Crystal & Space group & Theory & Result \\
\hline
Al1 As2 Ga1 In2 Sb2 & No. 25 & GGA-PBEsol & unit cell volume 227.6 Å³; number of atoms in the cell 8 \\
Ga1 O4 Ru1 & No. 109 & r²SCAN & volume of the conventional unit cell (Z = 4) 247.4 Å³ \\
Al1 As1 Mg1 O1 & No. 29 & HSE & volume of the conventional unit cell 265.5 Å³; number of atoms in the cell 16 \\
Bi2 Pd2 Sr1 & No. 129 & r2SCAN+rVV10 & unit-cell volume 251.6 Å³; number of atoms in the cell 10 \\
RbZnP & P63/mmc & r2SCAN+rVV10 & unit cell volume (6 atoms) 153.8 Å³ \\
L12 TaIr$_3$ & No. 221 & SCAN & cell volume (Z = 1) 57.12 Å³; volume per atom 14.28 Å³ \\
BiSe2 & C2/m & r2SCAN+rVV10 & volume of the unit cell (Z = 8) 667.7 Å³ \\
Bi6 O19 Sr4 & No. 197 & r²SCAN & cell volume V 917.6 Å³; number of atoms in the cell 58 \\
Hf1 O32 Sc15 Tl1 Zn7 & No. 8 & r2SCANh & unit cell volume 1369 Å³; number of formula units Z 2 \\
Be2 Pb1 Zr2 & No. 65 & r²SCAN & volume of the conventional unit cell (Z = 2) 172.5 Å³ \\
B1 Ru6 Sc1 Ti1 & No. 129 & r²SCAN & volume of the unit cell (18 atoms) 249.1 Å³ \\
Ir1 Si1 Ta1 & No. 216 & r²SCAN & volume of the unit cell 207.2 Å³; number of formula units Z 4 \\
Al1 Ga4 In1 Ni6 & No. 139 & HSE & unit cell volume (24 atoms) 300.3 Å³ \\
C1 Hf2 Te2 & No. 139 & rev-vdW-DF2 & cell volume V 255.0 Å³; number of formula units Z 2 \\
Cs1 Mn1 O4 Rb2 & No. 121 & PET-OMat-S (machine-learned potential) & conventional cell volume (16 atoms) 362.0 Å³ \\
In2Ga3Al3As8 & P3m1 & r²SCAN & volume of the unit cell 386.8 Å³; number of atoms in the cell 16 \\
F12 K4 Mg3 Mn1 & No. 229 & r2SCAN+U & unit cell volume (Z = 2) 525.6 Å³ \\
Ga1 In1 N2 & No. 8 & DFT-LDA & unit cell volume 416.6 Å³; number of formula units Z 8 \\
Cu & Fm-3m & r2SCAN+rVV10 & unit-cell volume (4 atoms) 45.39 Å³ \\
Ca1 Ga6 Pt4 & No. 187 & r²SCAN & unit cell volume 187.1 Å³; number of formula units Z 1 \\
SrZrF$_6$ (strontium hexafluorozirconate) & No. 225 & PET-OMat-S (machine-learned potential) & cell volume 711.8 Å³; number of atoms in the cell 32; volume per atom 22.25 Å³ \\
HfTiZr2Si4O16 & C2 & r²SCAN & unit cell volume 459.5 Å³; number of formula units Z 2 \\
Hg1 S1 Se1 Zn1 & No. 156 & r²SCAN & conventional cell volume 194.3 Å³; number of formula units Z 2 \\
Ag1 Cu5 & No. 65 & EAM (force field) & conventional cell volume (12 atoms) 153.6 Å³; volume per atom 12.80 Å³ \\